First-principles data

[r2SCAN] Ni3PtN [Pm-3m] (remark: metallic, and in good metals electrons carry most of the heat): Pugh ratio (K/G) = 2.92, longitudinal wave speed cL = 5.39 km s⁻¹, transverse speed of sound = 2.61 km s⁻¹, Debye sound velocity vD = 2.94 km s⁻¹, Debye characteristic temperature = 396 K, minimal lattice thermal conductivity (k_min) = 1.2 W/mK
[r2SCAN] ZnPtMgY [F-43m] (remark: metallic, and in good metals electrons carry most of the heat): Pugh ratio (K/G) = 3.24, longitudinal wave speed cL = 3.99 km s⁻¹, transverse speed of sound = 1.87 km s⁻¹, Debye sound velocity vD = 2.10 km s⁻¹, Debye characteristic temperature = 234 K, minimal lattice thermal conductivity (k_min) = 0.60 W/mK
[r2SCAN+rVV10] BiAg2SbTe4 [P2/m] (remark: metallic, and in good metals electrons carry most of the heat): Pugh ratio (K/G) = 2.67, longitudinal wave speed cL = 3.30 km s⁻¹, transverse speed of sound = 1.65 km s⁻¹, Debye sound velocity vD = 1.85 km s⁻¹, Debye characteristic temperature = 180 K, minimal lattice thermal conductivity (k_min) = 0.39 W/mK
[r2SCAN] Sn2Sc2Y2O [I4/mmm] (remark: metallic, and in good metals electrons carry most of the heat): Pugh ratio (K/G) = 1.82, longitudinal wave speed cL = 5.17 km s⁻¹, transverse speed of sound = 2.91 km s⁻¹, Debye sound velocity vD = 3.24 km s⁻¹, Debye characteristic temperature = 343 K, minimal lattice thermal conductivity (k_min) = 0.78 W/mK
[r2SCAN+rVV10] Ba3Sb2S7 [C2/c]: Pugh ratio (K/G) = 1.60, longitudinal wave speed cL = 3.56 km s⁻¹, transverse speed of sound = 2.08 km s⁻¹, Debye sound velocity vD = 2.30 km s⁻¹, Debye characteristic temperature = 223 K, minimal lattice thermal conductivity (k_min) = 0.46 W/mK
[r2SCAN+rVV10] C10H19NO [P21]: Pugh ratio (K/G) = 1.85, longitudinal wave speed cL = 4.16 km s⁻¹, transverse speed of sound = 2.33 km s⁻¹, Debye sound velocity vD = 2.59 km s⁻¹, Debye characteristic temperature = 395 K, minimal lattice thermal conductivity (k_min) = 1.3 W/mK
[r2SCAN+rVV10] GaS [C2/m]: Pugh ratio (K/G) = 1.61, longitudinal wave speed cL = 3.84 km s⁻¹, transverse speed of sound = 2.24 km s⁻¹, Debye sound velocity vD = 2.48 km s⁻¹, Debye characteristic temperature = 265 K, minimal lattice thermal conductivity (k_min) = 0.59 W/mK; vs lab value: GaS (hexagonal, P63/mmc): Debye temperature = 215 K
[r2SCAN+rVV10] Bi3Y6SbTe2 [C2/m] (remark: metallic, and in good metals electrons carry most of the heat): Pugh ratio (K/G) = 1.66, longitudinal wave speed cL = 4.03 km s⁻¹, transverse speed of sound = 2.33 km s⁻¹, Debye sound velocity vD = 2.59 km s⁻¹, Debye characteristic temperature = 248 K, minimal lattice thermal conductivity (k_min) = 0.50 W/mK
[r2SCAN] LaCoZnGa2 [P4/mmm] (remark: metallic, and in good metals electrons carry most of the heat): Pugh ratio (K/G) = 1.78, longitudinal wave speed cL = 4.70 km s⁻¹, transverse speed of sound = 2.66 km s⁻¹, Debye sound velocity vD = 2.96 km s⁻¹, Debye characteristic temperature = 329 K, minimal lattice thermal conductivity (k_min) = 0.78 W/mK
[r2SCAN] Sc4PtAl3 [P4/mmm] (remark: metallic, and in good metals electrons carry most of the heat): Pugh ratio (K/G) = 2.07, longitudinal wave speed cL = 5.56 km s⁻¹, transverse speed of sound = 3.01 km s⁻¹, Debye sound velocity vD = 3.36 km s⁻¹, Debye characteristic temperature = 377 K, minimal lattice thermal conductivity (k_min) = 0.91 W/mK
[r2SCAN] Sn3IrRh2La3 [P-62m] (remark: metallic, and in good metals electrons carry most of the heat): Pugh ratio (K/G) = 3.11, longitudinal wave speed cL = 3.97 km s⁻¹, transverse speed of sound = 1.88 km s⁻¹, Debye sound velocity vD = 2.12 km s⁻¹, Debye characteristic temperature = 222 K, minimal lattice thermal conductivity (k_min) = 0.53 W/mK
[r2SCAN] Al2ZrHf2 [P4/mbm] (remark: metallic, and in good metals electrons carry most of the heat): Pugh ratio (K/G) = 1.50, longitudinal wave speed cL = 5.17 km s⁻¹, transverse speed of sound = 3.07 km s⁻¹, Debye sound velocity vD = 3.40 km s⁻¹, Debye characteristic temperature = 373 K, minimal lattice thermal conductivity (k_min) = 0.86 W/mK
[r2SCAN] In2Ni4YCa [Pmm2] (remark: metallic, and in good metals electrons carry most of the heat): Pugh ratio (K/G) = 2.00, longitudinal wave speed cL = 4.55 km s⁻¹, transverse speed of sound = 2.49 km s⁻¹, Debye sound velocity vD = 2.78 km s⁻¹, Debye characteristic temperature = 317 K, minimal lattice thermal conductivity (k_min) = 0.78 W/mK
[r2SCAN] MoYB3 [P21/m] (remark: metallic, and in good metals electrons carry most of the heat): Pugh ratio (K/G) = 1.26, longitudinal wave speed cL = 8.19 km s⁻¹, transverse speed of sound = 5.09 km s⁻¹, Debye sound velocity vD = 5.61 km s⁻¹, Debye characteristic temperature = 739 K, minimal lattice thermal conductivity (k_min) = 2.0 W/mK
[r2SCAN+rVV10] LaMg3Bi3 [R-3]: Pugh ratio (K/G) = 1.55, longitudinal wave speed cL = 3.34 km s⁻¹, transverse speed of sound = 1.97 km s⁻¹, Debye sound velocity vD = 2.18 km s⁻¹, Debye characteristic temperature = 204 K, minimal lattice thermal conductivity (k_min) = 0.40 W/mK
[r2SCAN] La6C2O3N [C2/m] (remark: metallic, and in good metals electrons carry most of the heat): Pugh ratio (K/G) = 1.87, longitudinal wave speed cL = 5.45 km s⁻¹, transverse speed of sound = 3.05 km s⁻¹, Debye sound velocity vD = 3.39 km s⁻¹, Debye characteristic temperature = 380 K, minimal lattice thermal conductivity (k_min) = 0.91 W/mK
[r2SCAN] CuBaP [P63/mmc]: Pugh ratio (K/G) = 1.57, longitudinal wave speed cL = 4.62 km s⁻¹, transverse speed of sound = 2.72 km s⁻¹, Debye sound velocity vD = 3.01 km s⁻¹, Debye characteristic temperature = 314 K, minimal lattice thermal conductivity (k_min) = 0.69 W/mK
[r2SCAN] Pd2TiMg [Fm-3m] (remark: metallic, and in good metals electrons carry most of the heat): Pugh ratio (K/G) = 3.27, longitudinal wave speed cL = 5.09 km s⁻¹, transverse speed of sound = 2.37 km s⁻¹, Debye sound velocity vD = 2.67 km s⁻¹, Debye characteristic temperature = 318 K, minimal lattice thermal conductivity (k_min) = 0.88 W/mK
[r2SCAN] AgMgZnF6 [C2/c]: Pugh ratio (K/G) = 2.73, longitudinal wave speed cL = 4.90 km s⁻¹, transverse speed of sound = 2.43 km s⁻¹, Debye sound velocity vD = 2.73 km s⁻¹, Debye characteristic temperature = 350 K, minimal lattice thermal conductivity (k_min) = 1.0 W/mK
[r2SCAN] AgNi6S8 [R-3] (remark: metallic, and in good metals electrons carry most of the heat): Pugh ratio (K/G) = 2.84, longitudinal wave speed cL = 4.22 km s⁻¹, transverse speed of sound = 2.07 km s⁻¹, Debye sound velocity vD = 2.32 km s⁻¹, Debye characteristic temperature = 273 K, minimal lattice thermal conductivity (k_min) = 0.73 W/mK
[r2SCAN+U] NbVO4 [C2/c]: Pugh ratio (K/G) = 4.23, longitudinal wave speed cL = 6.51 km s⁻¹, transverse speed of sound = 2.76 km s⁻¹, Debye sound velocity vD = 3.12 km s⁻¹, Debye characteristic temperature = 428 K, minimal lattice thermal conductivity (k_min) = 1.4 W/mK
[r2SCAN] CuMg4La5 [P4/mmm] (remark: metallic, and in good metals electrons carry most of the heat): Pugh ratio (K/G) = 2.04, longitudinal wave speed cL = 3.61 km s⁻¹, transverse speed of sound = 1.97 km s⁻¹, Debye sound velocity vD = 2.19 km s⁻¹, Debye characteristic temperature = 210 K, minimal lattice thermal conductivity (k_min) = 0.44 W/mK
[r2SCAN] IrCoFeNb [Pmmm] (remark: metallic, and in good metals electrons carry most of the heat): Pugh ratio (K/G) = 2.22, longitudinal wave speed cL = 5.35 km s⁻¹, transverse speed of sound = 2.84 km s⁻¹, Debye sound velocity vD = 3.17 km s⁻¹, Debye characteristic temperature = 397 K, minimal lattice thermal conductivity (k_min) = 1.1 W/mK
[r2SCAN] Al4Au2Sc3 [C2/m] (remark: metallic, and in good metals electrons carry most of the heat): Pugh ratio (K/G) = 1.68, longitudinal wave speed cL = 5.13 km s⁻¹, transverse speed of sound = 2.95 km s⁻¹, Debye sound velocity vD = 3.28 km s⁻¹, Debye characteristic temperature = 370 K, minimal lattice thermal conductivity (k_min) = 0.88 W/mK